{"compound": "CsBrF6", "space_group": "R-3m", "method": "LDA", "unit-cell volume (hexagonal axes) [Å³]": 398.1, "number of formula units Z": 3}
{"compound": "V2Ga3", "space_group": "C2/m", "method": "HSE12", "volume of the conventional unit cell [Å³]": 141.8, "number of atoms in the cell": 10}
{"compound": "BaGe5", "space_group": "Imma, orthorhombic", "method": "r2SCAN+rVV10", "unit cell volume [Å³]": 559.4, "number of formula units Z": 4}
{"compound": "SnAg5", "space_group": "P-62m, hexagonal", "method": "HSEsol", "unit cell volume (Z = 1) [Å³]": 106.2}
{"compound": "B1 PbS", "method": "r2SCAN", "cell volume V [Å³]": 213.3, "number of atoms in the cell": 8}
{"compound": "V3Li5O8", "space_group": "P1, triclinic", "method": "r2SCAN+U", "unit-cell volume [Å³]": 273.3, "number of formula units Z": 2, "volume per atom [Å³]": 8.540}
{"compound": "BiK3Cl6", "space_group": "Fm-3m, cubic", "method": "r2SCAN", "unit cell volume [Å³]": 1416, "number of formula units Z": 4, "volume per atom [Å³]": 35.41}
{"compound": "Cd2ZnS2Se", "space_group": "P3m1, trigonal", "method": "LDA", "volume of the unit cell (6 atoms) [Å³]": 140.3}
{"compound": "ZnNiCoSc3", "space_group": "I4/mmm, tetragonal", "method": "PBEsol", "volume of the conventional unit cell [Å³]": 381.1, "number of formula units Z": 4, "volume per atom [Å³]": 15.88}
{"compound": "InZn2Sc", "space_group": "P4/mmm, tetragonal", "method": "r2SCAN", "cell volume V (4 atoms) [Å³]": 73.15}
{"compound": "Sn2ZrHfS8", "space_group": "C2/m, monoclinic", "method": "r2SCAN", "cell volume V [Å³]": 568.5, "number of formula units Z": 2, "volume per atom [Å³]": 23.69}
{"compound": "InPd2Ca6", "space_group": "Immm, orthorhombic", "method": "r2SCAN", "cell volume V [Å³]": 1060, "number of atoms in the cell": 36}
{"compound": "NdO2H2F", "space_group": "P2_1/m, monoclinic", "method": "r2SCAN+rVV10", "unit cell volume [Å³]": 126.5, "number of atoms in the cell": 12, "volume per atom [Å³]": 10.54}
{"compound": "Ni2LuB2C", "space_group": "I4/mmm, tetragonal", "method": "AM05", "volume of the conventional unit cell (Z = 2) [Å³]": 122.9}
{"compound": "AuPd2Ca3", "space_group": "Cmmm, orthorhombic", "method": "r2SCAN", "cell volume V [Å³]": 266.6, "number of atoms in the cell": 12}
{"compound": "InNbHfC", "space_group": "P-3m1, trigonal", "method": "r2SCAN", "cell volume V [Å³]": 133.4, "number of formula units Z": 2, "volume per atom [Å³]": 16.67}
{"compound": "NdBaN", "space_group": "P4/nmm, tetragonal", "method": "MACE-MPA-0 (machine-learned potential)", "remark": "doubtful: it relaxed to a cell whose proportions differ from the given one's by over 8%", "cell volume V (6 atoms) [Å³]": 205.4, "volume per atom [Å³]": 34.24}
{"compound": "Ga2Ag2Mg2SeS5", "space_group": "P1, triclinic", "method": "r2SCAN", "cell volume V (12 atoms) [Å³]": 270.5, "volume per atom [Å³]": 22.54}
{"compound": "MoTiN2", "space_group": "R-3m, rhombohedral", "method": "PET-OMAD-S (machine-learned potential)", "conventional cell volume (hexagonal axes, 12 atoms) [Å³]": 114.7, "volume per atom [Å³]": 9.558}
{"compound": "NaBa2IO6", "space_group": "Fm-3m", "method": "r2SCAN+rVV10", "cell volume [Å³]": 572.0, "number of formula units Z": 4}
{"compound": "In4Sc4La5", "space_group": "I4/m, tetragonal", "method": "r2SCAN", "volume of the conventional unit cell [Å³]": 805.2, "number of formula units Z": 2}
{"compound": "Ga12AuY4", "space_group": "Im-3m, cubic", "method": "r2SCAN", "unit cell volume [Å³]": 641.9, "number of formula units Z": 2}
{"compound": "PbCa", "space_group": "P4/mmm, tetragonal", "method": "r2SCAN+rVV10", "unit cell volume [Å³]": 57.78, "number of formula units Z": 1}
{"compound": "Ga2Ti6N", "space_group": "P4/mmm, tetragonal", "method": "r2SCAN", "unit-cell volume (9 atoms) [Å³]": 133.6, "volume per atom [Å³]": 14.84}